DFT results

Calculations on a half-Heusler TiNiSn(1 1 1) slab (Ti termination above Ni, from the bulk band edges) with HSE06 yield a surface electron affinity (EA) of 3.39 eV.
With r2SCAN, we obtain for the Y-Zr-Co-Al compound YZrCo₂Al (Imm2) a stiffness coefficient c11 of 165 GPa, a stiffness coefficient c12 of 74.6 GPa, a stiffness coefficient c13 of 94.6 GPa, a stiffness coefficient c22 of 200 GPa, a stiffness coefficient c23 of 60.2 GPa and a stiffness coefficient c33 of 146 GPa.
Calculations on La₅Si₃O (I4/mcm) with r2SCAN yield a La 5d contribution to N(EF) in states per eV per La atom of 0.98, a La 4f contribution to N(EF) in states per eV per La atom of 0.083, a Si 3p contribution to N(EF) in states per eV per Si atom of 0.13 and an O 2p contribution to N(EF) in states per eV per O atom of 0.061.
Calculations on C_P in Ag₃Sn₂Si₃P₆ (I4̄3m) with DD-RSH-CAM yield a (0/-) defect level above the top of the valence band of 0.02 eV and a (0/-) defect level below the bottom of the conduction band of 0.38 eV.